DFT results

When CdO (P3m1) is calculated with PBEsol, the unit cell volume is 161.2 Å³ and the number of formula units Z is 5.
When RbNbO(P$_{2}$O$_{7}$) (P2$_{1}$/c) is calculated with r2SCAN, the cell volume (Z = 4) is 748.3 Å³ and the volume per atom is 15.59 Å³.
We ran PBEsol on yttrium iridium hydride (YIrH$_{4}$) (Cmcm) and found that its unit cell volume (Z = 4) is 217.2 Å³ and its volume per atom is 9.050 Å³.
We ran r²SCANh on BaAlSiH (P3m1) and found that its unit cell volume (4 atoms) is 84.44 Å³.
When CGe$_{2}$Si$_{5}$ (R3m) is calculated with GFN1-xTB (tight binding), the unit cell volume (hexagonal axes) is 473.1 Å³ and the number of atoms in the cell is 24.
We ran r²SCAN+rVV10 on Hg$_{3}$AsTe$_{4}$Cl (P6$_{3}$mc) and found that its unit cell volume is 567.0 Å³, its number of formula units Z is 2 and its volume per atom is 31.50 Å³.
We ran PBEsol on calcium zirconium titanium oxide (Ca$_{2}$ZrTiO$_{6}$) (Amm2) and found that its volume of the conventional unit cell is 258.5 Å³ and its number of atoms in the cell is 20.
When potassium lithium phosphide (K$_{2}$LiP) (Cmcm) is calculated with PET-OMat-S+D3(BJ) (machine-learned potential), the unit cell volume is 418.6 Å³, the number of formula units Z is 4 and the volume per atom is 26.16 Å³.
When iron cobalt boride (FeCoB$_{2}$) (Pmc2$_{1}$) is calculated with MACE-MPA-0 (machine-learned potential), the cell volume V is 61.88 Å³ and the number of formula units Z is 2.
When rubidium cobalt sulfide (Rb$_{2}$CoS$_{2}$) (Ibam) is calculated with r²SCAN+rVV10, the cell volume (20 atoms) is 551.8 Å³.
When C (carbon) (R-3m) is calculated with rVV10, the unit cell volume (hexagonal axes) is 109.1 Å³, the number of atoms in the cell is 12 and the volume per atom is 9.091 Å³.
When nickel indium chloride (NiInCl$_{3}$) (Pm-3m) is calculated with HSE06+D3, the volume of the unit cell is 110.5 Å³ and the number of atoms in the cell is 5.
We ran r²SCAN+rVV10 on yttrium gallium sulfide (Y$_{2}$GaS) (Cmcm) and found that its unit cell volume (16 atoms) is 356.3 Å³.
We ran r2SCAN on the V-Mn-Ga compound V$_{2}$Mn$_{3}$Ga (Cmmm) and found that its unit cell volume (12 atoms) is 164.3 Å³.
When the Cu-In-Bi compound Cu$_{4}$In$_{3}$Bi (Pmm2) is calculated with HSE06, the unit cell volume is 156.7 Å³, the number of atoms in the cell is 8 and the volume per atom is 19.59 Å³.
We ran MACE-MPA-0 (machine-learned potential) on Hf2Ir6B (Fm-3m) and found that its unit-cell volume is 527.9 Å³ and its number of atoms in the cell is 36.